First-principles data

crystal, space group, system, functional, remark, result, observed
As2Ca3Li2Mg3NaSbTe3, No. 129, -, r²SCAN, -, net moment 0.00 μB per atom, -
GaNbO4, No. 30, -, r²SCAN, signs depend on the cell's orientation, piezoelectric strain coefficient (d15) -27.9 pC/N; piezoelectric strain coefficient (d24) 28.1 pC/N; piezoelectric strain coefficient (d31) 0.3 pC/N; piezoelectric strain coefficient (d32) 1.9 pC/N; piezoelectric strain coefficient (d33) -2.0 pC/N, -
NbNi9Sc2, No. 123, -, r²SCAN, -, plasma frequency 2.87 eV; rms Fermi velocity 3.27 ×10⁵ m/s; resistivity times mean free path 25.2 ×10⁻¹⁶ Ω m²; lowest plasma frequency 2.76 eV; highest plasma frequency 2.93 eV; resistivity times mean free path along best axis 24.5 ×10⁻¹⁶ Ω m², -
ZrGe2O6, P-31m, -, HSE, -, theoretical least direct gap 5.54 eV, -
C12Fe8La21Sn7, No. 225, -, r²SCAN, -, plasma frequency 0.93 eV; rms Fermi velocity 1.55 ×10⁵ m/s; resistivity times mean free path 94.3 ×10⁻¹⁶ Ω m², -
AgEuMo2O8, No. 82, -, r²SCAN, -, effective density of valence states at 300 K 1.1e+21 per cm³; distance to the next valence band of its spin 0.00 eV; distance to the valence top of the other spin 0.06 eV, -
Mo3S6Te2W, No. 6, "neutral v_Mo (site 3 of 3), pure-element reservoirs, 24-atom supercell", r2SCAN+SOC, doubtful: it includes the strain energy of another functional's geometry, defect formation energy 5.17 eV, -
HgPtO2, R-3m, -, r²SCAN, -, permittivity at 633 nm (ε1) -0.86; permittivity at 633 nm (ε2) 7.0, -
La2O3, -, "As interstitial migration, hexagonal, 3+ charge state", RPA+ on HSE06's orbitals, "The lowest form's or the saddle's largest moves, in the smaller cell and then in HSE06, add up to over 0.8 Å, so HSE06's value is less sure; In earlier runs, with structures that HSE06 relaxed itself, its barrier was 1.93 eV, so r2SCAN's may not suit this or the later methods; this method missed its lab check", migration barrier (within the (0 0 1) plane) 2.49 eV, -
MgNiRuSi, F-43m, -, HSE, -, theoretical band gap 0.00 eV, -
CuITe2(001) slab, No. 14, "top layer I, then 2 Te", r2SCAN+rVV10, -, cleavage energy 22.0 meV/Å²; tensile surface stress averaged over directions 0.1 N/m, -
AlNOZn, No. 29, -, r²SCAN, -, largest shear thickness coupling k2 8.6 %; largest clamped film e31f 0.99 C/m²; largest harvesting figure 12.2 GPa, -
O3W, No. 5, -, r²SCAN, -, theoretical least direct gap 2.46 eV, "O3W (P21/c): smallest direct gap = 3.5 eV (direct optical gap, photoelectrochemical)"
Ti9GaAl2, P4/mmm, -, r²SCAN, -, states at the Fermi level 0.88 per eV per atom, -
YNbO4, F-43m, -, r²SCAN, -, mean electron mass 0.94 electron masses, -
CsV2AsO8, P-3, -, HSE, -, theoretical band gap 4.23 eV, -
Mg2O6SrW, No. 12, lattice fixed to that of Cd2SrWO6, DD-RSH-CAM+SOC, -, theoretical smallest direct gap 5.216 eV, -
MgS3Zn2, No. 36, -, "AMSET without the carriers' screening of phonons (r2SCAN's bands fitted to HSE06's, with spin-orbit coupling)", -, share of polar phonons in the pure crystal's scattering of electrons at 600 K 95 %; ratio of the best axis's peak power factor with electrons at 600 K by AMSET to the worst axis's at that doping 1.1; peak power factor with electrons at 600 K by AMSET along the best axis 3.5 μW/(cm K²); conductivity with 10¹⁹ electrons per cm³ at 600 K by AMSET 71 S/cm; mobility with 10¹⁹ electrons per cm³ at 600 K by AMSET 44 cm²/(V s), -
film of Ruddlesden-Popper Ca3Ti2O7(100) on cubic SrTiO3(100), -, -, r2SCAN+rVV10, -, work of separation 2.88 J/m²; shortest distance across 1.92 Å; interface dipole -2.13 eV, -
As4CaMn6, No. 187, "neutral Ca_As (9-fold site), pure-element reservoirs, 33-atom supercell", LDA, not the ground state; doubtful: it includes the strain energy of another functional's geometry, defect formation energy 3.85 eV, -
BaAl2Se4, P4/nbm, "(110) surface, ending in half a plane of Ba over Se", r2SCAN+rVV10, -, outer atoms move out from slab middle (Ba) -0.49 Å, -
BiCl6CrRb, No. 5, -, r2SCAN+U+rVV10, -, field gradient Vzz (Rb) -1.33 ×10²¹ V/m²; field gradient's asymmetry (Rb) 0.24; quadrupole coupling size (Rb) 4.31 MHz; highest NQR line (Rb) 2.17 MHz; field gradient Vzz (Bi) 10.9 ×10²¹ V/m²; field gradient's asymmetry (Bi) 0.38, -
Na2S4ScY, No. 10, -, r²SCAN, -, theoretical least direct gap 2.29 eV, -
NbMnPt2, P4/mmm, -, r²SCAN, -, absorption of a small sphere in water (400 to 700 nm) 8.4 μm²/μm³; absorption of a small sphere in water (700 to 1350 nm) 2.7 μm²/μm³, -